Computed values

| Crystal | Symmetry | Case | Theory | Remark | Result |
|---|---|---|---|---|---|
| La₃CoSn₂ | No. 62 | - | r2SCAN meta-GGA | - | absolute local spin moment on La including SOC 0.17 μB; absolute local spin moment on Co including SOC 1.57 μB; total m_s (with SOC) 0.09 μB per formula unit |
| Mg₂La₃Sn | No. 65 | - | r2SCAN meta-GGA | - | ρ 5.183 g/cm3; average nearest-neighbor distance ⟨d_NN⟩ 3.398 Å; lattice constant a 5.355 Å; b-axis length 16.18 Å; c-axis length 4.319 Å; mean Sn-site bond distance (CN = 8) 3.408 Å |
| Na2PdC2 | P-3m1 | electrons | r2SCAN+SOC | The undoped crystal's own electrons and holes change the coefficient by 10 μV/K or more up to 10¹⁸ per cm³ at 900 K, and the second set's often at heavier doping and lower temperature too. Those values hang on the gap, and on giving electrons and holes the same relaxation time. r2SCAN usually makes a gap too narrow. HSE06 gives these bands a gap of 1.49 eV | Seebeck coefficient at 900 K and a carrier concentration of 1e+18 cm⁻³ -464 μV/K; Seebeck coefficient at 900 K and a carrier concentration of 1e+19 cm⁻³ -379 μV/K; Seebeck coefficient at 900 K and a carrier concentration of 1e+20 cm⁻³ -194 μV/K; Seebeck coefficient at 900 K and a carrier concentration of 1e+21 cm⁻³ -64 μV/K |
| Sr₈In₃ | No. 2 | - | r2SCAN meta-GGA | - | shortest Sr–In distance 3.38 Å |